Calculated properties

| Compound | Space group | Case | Method | Remark | Result |
|---|---|---|---|---|---|
| TaK3Se4 | Pnma | - | r2SCAN+rVV10 shifted to the HSE06 gap | - | long-wavelength index of refraction 2.15; electronic part of the relative permittivity (εel) 4.60; refractive index at 589 nm 2.30; long-wavelength birefringence 0.030; 589 nm birefringence 0.042; constringence 9.2 |
| HgAu2GeTe4 | I-42m | - | TPSS | - | electronic density of states near the Fermi level (within about 0.2 eV) 0.134 states/eV per atom |
| Sn4SbTe2S | P2/m | - | r2SCAN+rVV10 | - | volume 28.7 Å³ per atom |
| ordered CaGe0.5Si0.5 | Amm2 | - | DFT-r2SCAN | - | partial DOS of Ca 3d states at EF per eV and Ca atom 0.39; partial DOS of Ge 4s states at EF per eV and Ge atom 0.030; partial DOS of Ge 4p states at EF per eV and Ge atom 0.20; partial DOS of Si 3p states at EF per eV and Si atom 0.20 |
| Al6RhLa | P4/mmm | - | DFT-r2SCAN | - | width of the hyperbolic region 0.00 eV; avg. Im ε_inter for λ from 800 to 2500 nm 38 |
| Al3CuCo2Zr3 | P-62m | - | DFT-r2SCAN | - | maximum sphere-projected spin moment 1.22 μ_B; splitting between spin-up and spin-down bands averaged over the top 1 eV of filled states 0.011 eV; mean spin splitting ⟨ΔEs⟩ of the empty bands (lowest 1 eV) 0.019 eV; largest transport spin polarization 0.0 %; energy change from the most favourable altermagnetic order to the most favourable competing order 29 meV per magnetic atom |
| FeK2Br4 | P-1 | - | r2SCAN+U+rVV10 | - | shortest Fe–Br distance 2.44 Å; shortest K–Br distance 3.27 Å |
| ordered ZnSiAs0.5P1.5 | C2 | missing Zn atom (v_Zn) | DFT-HSE06 | further charges may be stable | ε(−/2−) − Ev 0.68 eV; Ec − ε(−/2−) 1.22 eV |